DFT results

DFT (r2SCAN) predicts that Ag2SbS3 (Immm) has a V/N of 19.9 Å^3/atom.
r2SCAN + SOC gives electrons in gamma-WO3 a Seebeck coefficient S at T = 600 K and doping concentration 1e+18 cm⁻³ of -606 μV K⁻¹, a Seebeck coefficient S at T = 600 K and doping concentration 1e+19 cm⁻³ of -408 μV K⁻¹, a Seebeck coefficient S at T = 600 K and doping concentration 1e+20 cm⁻³ of -215 μV K⁻¹ and a Seebeck coefficient S at T = 600 K and doping concentration 1e+21 cm⁻³ of -58 μV K⁻¹.